1. Sc3GeTe2 [Fddd]: PET-OMAD-S (machine-learned potential) cell volume V 2216 Å³, number of atoms in the cell 96
2. Zr2PtSi2 [Immm]: r²SCAN cell volume V (10 atoms) 169.3 Å³, volume per atom 16.93 Å³
3. elpasolite Cs2NaCeF6: r²SCAN+U cell volume V 780.8 Å³, number of formula units Z 4
4. EuAl2Te4 [I422]: GGA-PBE cell volume V 463.1 Å³, number of atoms in the cell 14
5. LiAlF4 [P21/c]: r²SCAN cell volume V (Z = 2) 115.9 Å³
6. ZnSc2SeS3 [Cm]: SevenNet-0 (machine-learned potential) cell volume V (Z = 2) 374.1 Å³, volume per atom 26.72 Å³
7. Co4CuSe8 [F-43m]: MACE-MPA-0 (machine-learned potential) cell volume V 1019 Å³, number of atoms in the cell 52, volume per atom 19.60 Å³
8. USn4Se7 [Cm]: r²SCAN+rVV10 cell volume V 686.6 Å³, number of atoms in the cell 24, volume per atom 28.61 Å³
9. V2F7 [C2/c]: r²SCAN+U cell volume V 514.8 Å³, number of atoms in the cell 36
10. LiPdAl2 [Fm-3m]: WC cell volume V 223.5 Å³, number of atoms in the cell 16
11. epsilon carbide (Fe3C): r²SCAN cell volume V (8 atoms) 81.36 Å³, volume per atom 10.17 Å³
12. ScCuSeS [Cm]: HSE cell volume V (Z = 6) 472.9 Å³